First-principles data

formula, space group, system, method, remark, result
Ti4As3, I-43d, -, DFT-PBEsol, -, volume 15.6 Å³ per atom
CeCo2Br8, C2/c, -, r2SCAN+U+rVV10, -, Curie Weiss temperature -3.8 K
monoclinic terbium oxyhydroxide, -, CB electrons, r2SCAN+SOC, -, highest power factor over relaxation time (300 K) 3.2 ×10¹⁰ W/(m K² s); highest power factor over relaxation time (600 K) 12 ×10¹⁰ W/(m K² s); highest power factor over relaxation time (900 K) 26 ×10¹⁰ W/(m K² s)
Al19CrO30, P1, -, r2SCAN+U, -, electron density of states mass 8.6 m_e; effective density of conduction states at 300 K 6.3e+20 per cm³; distance to the next conduction band of its spin 0.03 eV; distance to the conduction bottom of the other spin 0.47 eV; hole mass 18 m_e; hole density of states mass 5.8 m_e
CsLiSe, P4/nmm, -, DFT-HSE06, -, calculated least direct gap 3.28 eV; calculated band gap with spin-orbit coupling 3.14 eV; calculated least direct gap with spin-orbit coupling 3.14 eV
SrMg3(CO3)4, R32, -, DFT-r2SCAN, -, mean phonon frequency (Sr) 142 cm-1; mean phonon frequency (Mg) 311 cm-1; mean phonon frequency (C) 1027 cm-1; mean phonon frequency (O) 528 cm-1
amorphous Sm0.9Al0.1O1.09N0.27 on GaAs, -, -, dielectric-dependent PBE0, a learned potential made the glass; this method failed its lab check; 4f levels left out, calculated insulator gap 3.744 eV
NdBi2O4Cl, P4/mmm, "(102) surface, ending in O over O and Bi, from the bulk band edges", DFT-HSE06, 4f levels left out, surface electron affinity 4.17 eV
Nb4Re2N, Fd-3m, -, DFT-r2SCAN, -, bulk modulus 262 GPa
Rb2NaLaBr6, P21/c, -, DFT-HSE06, -, calculated least direct gap 5.84 eV; calculated band gap with spin-orbit coupling 5.66 eV; calculated least direct gap with spin-orbit coupling 5.66 eV
BiCuSnSe3, P21/m, -, r2SCAN shifted to the HSE06 gap+SOC, -, refractive index at long wavelengths 4.77; electronic permittivity 22.7; refractive index at 589 nm 4.43; birefringence at long wavelengths 1.166; birefringence at 589 nm 0.476; onset of direct absorption at 1 per μm 0.85 eV
lithium thioantimonate (Li3SbS4), I-42m, -, DFT-r2SCAN, -, energy above hull 0.0 meV/atom; cohesive energy 3.38 eV/atom; density 2.58 g/cm³; formation energy with spin-orbit coupling -0.987 eV/atom
Mg3Ag8, C2/m, -, DFT-r2SCAN, -, interband ε2 (3 eV) 6.7; interband ε2 (5 eV) 3.4
cadmium titanate (CdTiO3), Cmc21, -, DFT-r2SCAN, -, lowest optical phonon at the zone centre (negative if imaginary) -102.1 cm⁻¹; mean electronic relative permittivity 5.969; long-wavelength refractive index (mean over directions) 2.443
Ti3NbC2N2, P4mm, -, DFT-PBEsol, -, density of states within about 0.2 eV of the Fermi level 0.380 states/eV per atom; shear modulus (Hill average) 203.9 GPa; Young's modulus (Hill average) 497.3 GPa; elastic constant C11 559.6 GPa; elastic constant C12 196.0 GPa; elastic constant C13 127.2 GPa
CrB-type YGe, -, -, DFT-PBEsol, -, energy of formation -0.98 eV per atom
Sc2MnAl, P4/mmm, -, DFT-r2SCAN, -, resistivity times mean free path along worst axis 22.2 ×10⁻¹⁶ Ω m²; spin polarisation of current 22 %
PtZn2Ga8, C2/m, -, DFT-r2SCAN, -, mean Bader charge (Pt) -1.21 e; mean Bader charge (Zn) 0.26 e; mean Bader charge (Ga) 0.09 e
Si6GeCSn4, C2, "+2.4% biaxial strain parallel to (001), zero out-of-plane strain", HISS, doubtful, calculated band gap 0.36 eV
Mg3MnS4, P2/c, 300 K, DFT-r2SCAN, -, lattice thermal conductivity within one 100 nm grain (a) 3.3 W/(m K); lattice thermal conductivity within one 100 nm grain (b) 3.4 W/(m K); lattice thermal conductivity within one 100 nm grain (c) 3.6 W/(m K)
Ca3Al2N4, C2/c, Ca on the Al site, r2SCAN with HSE06 band edges, further charges may be stable, zero phonon line (electron capture at charge 0) 2.60 eV; relaxation energy (electron capture at charge 0) 0.79 eV; mean phonon energy (electron capture at charge 0) 60 meV; lower bound on the Huang Rhys factor (electron capture at charge 0) 13.0; classical barrier to nonradiative capture (electron capture at charge 0) 1.05 eV; emission peak if radiative (electron capture at charge 0) 1.82 eV
BaTiPdAs2, I-4m2, -, r2SCAN shifted to the HSE06 gap, -, refractive index at long wavelengths 4.39; electronic permittivity 19.3; refractive index at 589 nm 3.26; birefringence at long wavelengths 0.219; birefringence at 589 nm 0.005; onset of direct absorption at 1 per μm 0.50 eV
Li3CuF6, Pna21, -, DFT-r2SCAN, -, field gradient Vzz (Cu) 1.37 ×10²¹ V/m²; field gradient's asymmetry (Cu) 0.55; quadrupole coupling size (Cu) 7.26 MHz; highest NQR line (Cu) 3.81 MHz
Sr2MnWO6, I4/m, -, DFT-PBEsol, not the ground state, lowest optical phonon at the zone centre (negative if imaginary) 29.15 cm⁻¹
Th8Tc3Te4S, R-3m, "neutral S vacancy, in the sulfur-rich limit", r2SCAN+rVV10, -, unrelaxed formation energy 4.71 eV; change of net moment 0.0 μB
CdIn4Sb4Se, R3m, -, SevenNet-l3i5 (machine-learned potential), -, shear modulus (Hill average) 12.30 GPa; Young's modulus (Hill average) 33.36 GPa; elastic constant C11 56.52 GPa; elastic constant C12 30.66 GPa; elastic constant C13 28.35 GPa; elastic constant C33 60.05 GPa
Sr6ZrO8, Fm-3m, -, DFT-r2SCAN, -, strongest infrared line 210 cm-1; strongest infrared line's intensity 3547 km/mol; total infrared intensity 10239 km/mol; highest polar longitudinal frequency 527 cm-1
HgCdSe2, P-4m2, -, r2SCAN+rVV10, -, mean electron mass 0.03 electron masses
Hf3TeSe5, P31m, elements: metals, r2SCAN+rVV10, -, energy of the cheapest swap of two unlike atoms 7.35 eV
LaPd5Sb2, Immm, -, DFT-r2SCAN, -, quadrupole coupling size (Sb) 158 MHz; highest NQR line (Sb) 42.7 MHz
amorphous Al33.7Si5.1B3.4O42.3N15.6, -, -, r2SCAN+rVV10, a learned potential made the glass, electronic dielectric constant 3.13; static dielectric constant 8.74
Ni2Te, Cmcm, ε_biax = +1.5% in the (010) plane, r2SCAN+rVV10, -, volume 17.5 Å³ per atom